Simulation summary

Ca defect in Ga₂₄In₁₂N₃₆ (layer thickness 10 nm) / HSE06 multiphonon and radiative capture coefficients in Shockley-Read-Hall statistics / log10 of the trap-assisted (SRH) recombination lifetime -4.12 s
Ba defect in Al₆Ga₁₄In₁₆N₃₆ (layer thickness 30 nm) / HSE06 multiphonon and radiative capture in SRH statistics / log10 of the trap-assisted (SRH) recombination lifetime -8.81 s
Ba defect in Ga₂₃In₁₃N₃₆ (layer thickness 4 nm) / HSE06 multiphonon and radiative capture coefficients in Shockley-Read-Hall statistics / log10 of the trap-assisted (SRH) recombination lifetime -8.53 s
Cd in 1000 nm of Ga17In19N36, doped to 2e17 cm⁻³ / HSE06 multiphonon and radiative capture in SRH statistics / log10 of the trap-assisted (SRH) recombination lifetime -5.85 s